Calculated properties

Q: What does HSE06 give for Fe3Co2 (P4/mmm)?
A: The computed Eg is 0.00 eV.